DFT results

formula & space group & theory & remark & result \\
\hline
EuCO3 & R-3c & r²SCAN+rVV10 & - & magnetic moment 7.0 μB per formula unit \\
Rh4In3Ga & P4/mmm & r²SCAN+rVV10 & - & net magnetic moment 0.00 μB per formula unit \\
Mn2Pd3Ni & C2/m & r2SCAN meta-GGA & another spin order may be lower & total magnetic moment 9.87 μB/formula unit \\
CoLa$_{2}$Ba & No. 164 & r2SCAN meta-GGA & the magnetic order is undecided & total spin moment per formula unit 0.53 μB \\
ScBe$_{3}$Zn$_{3}$Mg$_{2}$LiSe$_{10}$ & No. 6 & r2SCAN meta-GGA & - & magnetic moment per formula unit 0.00 μB \\
Mo$_{7}$UBa$_{24}$O$_{48}$ & No. 2 & r²SCANh & - & total magnetic moment per formula unit 0.00 Bohr magnetons \\
ZrVB4 & Pbam & r2SCAN meta-GGA & the magnetic order is undecided & total magnetic moment per formula unit 0.00 Bohr magnetons \\
Cd$_{4}$Rh & No. 229 & r2SCAN meta-GGA & - & total magnetic moment per formula unit 0.00 Bohr magnetons \\
AgCuO2 & C2/m & r²SCAN+rVV10 & - & magnetic moment 0.00 μB/formula unit \\
FeBiI & Pmn21 & DFT (PBE) & another spin order may be lower & magnetic moment 1.69 μB/formula unit \\
RuNiSr$_{2}$O$_{6}$ & No. 87 & r2SCAN meta-GGA & the magnetic order is undecided & net moment per formula unit 4.0 μB \\
Mn$_{4}$N & No. 221 & vdW-DF-C09 & - & total magnetic moment per formula unit 1.47 Bohr magnetons \\